| crystal | symmetry | system | method | result |
|---|---|---|---|---|
| Na2ZnGeS4 | I-4 | - | DD-RSH-CAM with spin-orbit coupling | theoretical band gap 4.65 eV |
| zinc-blende AlP | F-43m, No. 216 | (001) biaxial strain, ε = +2% | GFN1-xTB (tight binding) | atomic volume 21.9 Å3/atom |
| intermetallic YCd | Pm-3m, No. 221 | - | r2SCAN meta-GGA | theoretical band gap 0.00 eV |
| AgBiSBr2 | Cmcm | - | optB86b-vdW | E<sub>f</sub> -0.49 eV atom⁻¹ |